DFT results

| crystal | space group | method | DOS at the Fermi level [per eV per atom] |
|---|---|---|---|
| La2Ir3CuGe4 | P-4m2 | r2SCAN | 0.51 |